{"compound": "Ba3Y", "space_group": "Cmmm", "method": "HSE06", "lowest zone-center optical phonon frequency (negative if imaginary) [cm^-1]": 20.85}